{"compound": "orthorhombic Nb₅AuBeGe", "space_group": "No. 69", "method": "DFT-r2SCAN", "unit cell volume [Å³]": 1052, "number of formula units Z": 8}
{"compound": "B2 PtAl", "space_group": "No. 221", "method": "DFT-r2SCAN", "unit cell volume (2 atoms) [Å³]": 28.82}
{"compound": "C15 YFe2", "space_group": "Fd-3m", "method": "DFT-HSE06", "unit cell volume [Å³]": 430.1, "number of atoms in the cell": 24}
{"compound": "Sc2ZnB6", "space_group": "Pbam", "method": "DFT-r2SCAN", "unit cell volume [Å³]": 345.6, "number of atoms in the cell": 36}
{"compound": "monoclinic Pb₇Se₆Te", "space_group": "No. 12", "method": "DFT-HSE06", "unit cell volume (28 atoms) [Å³]": 843.9, "volume per atom [Å³]": 30.14}
{"compound": "rhombohedral CaHgSe₂", "space_group": "No. 166", "method": "PBEsol+D3(BJ)", "unit cell volume (hexagonal axes, Z = 3) [Å³]": 281.9}
{"compound": "tetragonal MgMnSi", "space_group": "No. 129", "method": "DFT-r2SCAN", "unit cell volume (6 atoms) [Å³]": 113.3}
{"compound": "trigonal InAlN₂", "space_group": "No. 156", "method": "DFT-r2SCAN", "unit cell volume [Å³]": 51.69, "number of formula units Z": 1, "volume per atom [Å³]": 12.92}